tetragonal Sn(100)/cubic VFeSb(110); r²SCAN+rVV10 (remark: this method failed a lab check: work of separation); work of interfacial separation: 1.80 J/m2
Mo(110)/ε-TaN-type TaN(11−20) interface; r²SCAN+rVV10; work of separation (WoS): 3.65 J/m2; W_adh (upper limit 2 × metal surface energy): 3.65 J/m2; Young's contact angle: 85.2 °; equilibrium interfacial distance d_0: 1.84 Å